{"formula": "Sn3Si4Ge2C3", "sg": "Cm", "xc": "SevenNet-l3i5 (machine-learned potential)", "unit cell volume [Å³]": 439.1, "number of formula units Z": 2}
{"formula": "Cr4AlCuS8", "sg": "F-43m", "xc": "DFT-PBE", "unit cell volume (56 atoms) [Å³]": 988.6}
{"formula": "K3Cs2FrBr6", "sg": "C2/m", "xc": "DFT-r2SCAN", "unit cell volume [Å³]": 1022, "number of formula units Z": 2}
{"formula": "AlGa4AsSb4", "sg": "Cm", "xc": "DFT-HSE06", "unit cell volume (20 atoms) [Å³]": 554.4}